First-principles data

Task: estimate the r2SCAN+rVV10 result for C20H28N8Na2NiO6 (P-1).
Answer: net magnetisation M of the isolated layer 2 μB per formula unit, layer height h from lowest to highest nucleus 9.14 Å, bulk layer spacing d 7.53 Å and d_min (interlayer, atom to atom) 2.23 Å

Q: What does r2SCAN+U+rVV10 give for manganese dichloride (R-3m, No. 166)?
A: The net magnetisation M of the isolated layer is 5 μB per formula unit, the layer height h from lowest to highest nucleus is 2.79 Å, the layer strain upon isolation from the bulk is 0.0 %, the bulk layer spacing d is 5.81 Å and the d_min (interlayer, atom to atom) is 3.70 Å.